Calculated properties

[DFT-r2SCAN] La4O4BrCl3 [#99]: volume of the conventional unit cell = 242.2 Å³, number of atoms in the cell = 12, volume per atom = 20.18 Å³
[r2SCAN+rVV10] aluminum niobium vanadium telluride Al2NbVTe6 [#156]: volume of the conventional unit cell (Z = 4) = 1153 Å³
[SevenNet-0+D3(BJ) (machine-learned potential)] LaBiSc2O6 [Imm2]: volume of the conventional unit cell (20 atoms) = 264.8 Å³
[DFT-PBEsol] MoCoNi intermetallic [#156]: volume of the conventional unit cell = 36.44 Å³, number of atoms in the cell = 3